Calculated properties

[r2SCAN] Pd3InO6 (space group Cmmm): ratio of absorption cross-section to particle volume for a small sphere suspended in water at wavelengths of 400 to 700 nm = 13 μm²/μm³, ratio of absorption cross-section to particle volume for a small sphere suspended in water at wavelengths of 700 to 1350 nm = 3.1 μm²/μm³